{"compound": "Ba2SrSb2", "space_group": "P-3m1", "method": "r2SCAN+rVV10", "isochoric heat capacity (50 K) [J/(mol K)]": 78.5, "isochoric heat capacity (100 K) [J/(mol K)]": 109.5, "isochoric heat capacity (200 K) [J/(mol K)]": 120.5, "isochoric heat capacity (298 K) [J/(mol K)]": 123.0, "isochoric heat capacity (600 K) [J/(mol K)]": 124.0, "isochoric heat capacity (1000 K) [J/(mol K)]": 124.5}